First-principles data

CuMn2O6 (P-31m) / r²SCAN+U+rVV10 / bulk modulus B: 74 GPa
Cu1 Li2 Sb1 (No. 216) / r2SCAN / bulk modulus B: 57 GPa
Ca2 Ir1 La1 (No. 63) / r²SCAN+rVV10 / bulk modulus B: 31 GPa
Sc2MgRh4Al (P4/mmm) / r2SCAN / bulk modulus B: 158 GPa